Computed values

crystal & symmetry & system & method & remark & M_tot per cell [μ_B] & max. atomic spin moment m_s [μ_B] \\
\hline
SbSeI & P2_1/c, monoclinic & Te substituting for I, on 1 of 12 sublattice sites & r2SCAN+D4 & doubtful & 1 & 0.384 \\
MoWSSe3 & P2/m, monoclinic & Bi substituting for Se (site 3 of 3), on 1 of 12 sublattice sites & HSE03 & doubtful & 0.253 & 0.112 \\